Calculated properties

Within DFT (r2SCAN), hexagonal KCu4S3 (P63/mmc) is found to have a conventional cell volume (16 atoms) of 277.6 Å³.
Within HSEsol, hexagonal LaHTe (P63/mmc) is found to have a conventional cell volume (Z = 2) of 132.2 Å³.